Simulation summary

When a (001)-oriented Zr₃Re₃OsBe₂ surface (P4₃22) is calculated with DFT-r2SCAN, the surface energy is 2.69 J/m2.
We ran HISS on octafluoronaphthalene (C₁₀F₈) (uniaxial strain ε = +0.8% along [010]) and found that its calculated band gap is 4.27 eV.
When Y₃Ru₂Cd (P4/mmm) (in the unit cell of Y₃Ru₂In) is calculated with DFT-PBEsol, the calculated band gap is 0.00 eV.
We ran DFT-r2SCAN on Mo₄Al₃ (P6/mmm) (in the unit cell of Nb₄Al₃) and found that its mean distance to the nearest neighbour is 2.649 Å and its mean distance from the Mo site to its first shell of neighbours is 3.037 Å.
We ran r²SCAN+rVV10 on Zr₄SiTe₅ (C2/m) and found that its bulk modulus is 57 GPa.
We ran r²SCAN+rVV10 shifted to the HSE06 gap on C₁₆H₁₀N₂OS (P1̄) and found that its calculated onset above band gap is 0.04 eV, its onset of direct absorption at 10 per μm is 2.63 eV, its direct absorption at 589 nm is 0.00 per μm and its efficiency of an ideal solar cell 0.5 μm thick by direct absorption is 10.1 %.
When Amm2 BaTiO3(100) on Fm-3m CaSe(100) is calculated with r²SCAN+rVV10 with HSE06 band edges, the valence offset (film less substrate) is -2.45 eV and the conduction offset (film less substrate) is -1.78 eV.
When Co₄NiVS₈ (R3m) (under biaxial strain of +2% in the (0001) plane) is calculated with DFT-PBEsol, the volume is 14.5 Å³/atom.
When a-Si₀.₈B₀.₂O₀.₄₃₈N₀.₉₇₅ is calculated with r²SCAN+rVV10 (remark: a learned potential made the glass), the density is 2.785 g/cm³, the Young's modulus is 190.481 GPa, the mean coordination of the cations is 3.810, the mean bond length is 1.672 Å and the formation energy is -1.518 eV/atom.
We ran DFT-r2SCAN on Pd₅ZnSb (P4/mmm) and found that its states at Fermi level with spin-orbit coupling is 0.31 per eV per atom.
When Zn₂Mo₃O₈ (P6₃mc) is calculated with DFT-r2SCAN, the powder d is 10.8 pm/V, the largest d with pump and harmonic polarised alike is 12.6 pm/V and the Miller ratio is 0.076 pm/V.
We ran DFT-PBEsol on K₂TeO₄ (dipotassium tellurate) (I4/mmm) (in the unit cell of Rb₂TeO₄) and found that its mean distance to the nearest neighbour is 2.194 Å and its mean distance from the K site to its 9 nearest neighbours is 2.893 Å.